DFT results

MnAu12In3 [P4/mmm] by r²SCAN => density of states at the Fermi level with spin-orbit coupling 0.31 per eV per atom
Zr6NbRh5 [Immm] by r²SCAN => closest Zr–Rh contact distance 2.82 Å, closest Zr–Nb contact distance 2.86 Å
Tl2CS3 [C2/c] by r2SCAN+rVV10 => modulus of elasticity in shear 8.3 GPa, E 22.0 GPa, Poisson's ratio 0.32, density ρ 6.04 g/cc, bulk modulus under hydrostatic loading 18.6 GPa, universal anisotropy factor AU 1.9
CoBO3 [R-3c] by r2SCAN+U (remark: without LO-TO splitting) => highest phonon wavenumber at q = 0 (without LO–TO splitting) 1290 cm⁻¹
K2FeNp3O12 [C2/m] by r²SCAN => μ0M 0.26 T
Sr2YAgSe4 [P2/m] by SevenNet-l3i5 (machine-learned potential) => bulk modulus B 49 GPa
Sn2AsTe [R-3m] by r2SCAN+rVV10 => free-carrier plasma energy without interband screening 6.49 eV, minimum unscreened ħω_p over polarizations 5.89 eV, lowest plasmon energy ħω_pl 15.52 eV, plasmonic FOM (−Re ε/Im ε) at 633 nm 0.67, αs (opaque sample) 30 %, visible light transmission (VLT) through a 10 nm film 12 %
Hf3ZrCN3 [I4mm], on the lattice of Hf3TiCN3 by PBEsol => ρph(300 K) in the ab plane 9.081 μΩ·cm, phonon-limited resistivity along the c axis at 300 K 15.15 μΩ·cm, total EPC strength λ 0.482, electron mean free path at 300 K 9.176 nm